First-principles data

compound; space group; theory; result
tantalum dihydride; No. 186; r²SCAN; unit cell volume (Z = 4) 91.80 Å³
Cd4SSe2Te; Cmmm; SevenNet-l3i5 (machine-learned potential); "unit cell volume 386.6 Å³; number of formula units Z 2; volume per atom 24.16 Å³"
Hf2TiFe6Sn3; Immm; PBEsol; "unit cell volume 336.4 Å³; number of atoms in the cell 24; volume per atom 14.02 Å³"
CuZn3MnZr; No. 160; SevenNet-l3i5 (machine-learned potential); unit cell volume (hexagonal axes, 18 atoms) 270.7 Å³
MnTl3Br5; No. 15; r2SCAN+U+rVV10; "unit cell volume (Z = 4) 1080 Å³; volume per atom 30.00 Å³"
Sn2ScCuO6; No. 146; rigid-ion Morse (force field); "unit cell volume (hexagonal axes, Z = 3) 347.1 Å³; volume per atom 11.57 Å³"
SnPb4In2; No. 2; r2SCAN+rVV10; "unit cell volume 201.2 Å³; number of atoms in the cell 7"
B2 RuTi; No. 221; LDA; "unit cell volume 27.59 Å³; number of formula units Z 1; volume per atom 13.79 Å³"
lithium fluorosilicate; No. 162; HSE06; "unit cell volume 82.89 Å³; number of formula units Z 1; volume per atom 9.210 Å³"
Ca7N; No. 164; r2SCAN+rVV10; "unit cell volume 275.6 Å³; number of atoms in the cell 8"
Y4SbS3; No. 139; PET-MAD-S 1.6 (machine-learned potential); "unit cell volume 374.9 Å³; number of atoms in the cell 16; volume per atom 23.43 Å³"
Ca6Au5P; Cmmm; r²SCAN; "unit cell volume 556.1 Å³; number of atoms in the cell 24"
Zn2Be2MgS5; No. 160; PBEsol; unit cell volume (hexagonal axes, 30 atoms) 533.3 Å³
Pd5Hf; No. 65; HSE06; "unit cell volume 187.2 Å³; number of formula units Z 2"
Mg6K5CsF18; No. 123; r2SCAN+rVV10; unit cell volume (Z = 1) 384.3 Å³
Ge6SiO8; No. 216; r²SCAN; "unit cell volume 962.4 Å³; number of formula units Z 4"
ordered BaSe0.25Te0.75; No. 65; PET-MAD-S 1.6 (machine-learned potential); "unit cell volume 668.0 Å³; number of atoms in the cell 16"
Ni7CoTi4; No. 10; EAM (force field); "unit cell volume 154.7 Å³; number of atoms in the cell 12; volume per atom 12.89 Å³"
Zr2CuIn5; I4/mmm; PBE; unit cell volume (16 atoms) 339.0 Å³
Ir4SrBa3; No. 6; PET-OMat-S (machine-learned potential); "unit cell volume 245.7 Å³; number of formula units Z 1"
MoTaTe4; No. 31; r2SCAN+rVV10; "unit cell volume 312.6 Å³; number of atoms in the cell 12; volume per atom 26.05 Å³"
Y6ZnHg3In2; I4mm; PET-OMat-S (machine-learned potential); "unit cell volume 616.6 Å³; number of formula units Z 2"
Al3Hf3N; No. 227; r²SCAN; unit cell volume (Z = 16) 1781 Å³
ordered Ga0.875Al0.125P; No. 156; PET-OMat-S (machine-learned potential); "unit cell volume (16 atoms) 334.4 Å³; volume per atom 20.90 Å³"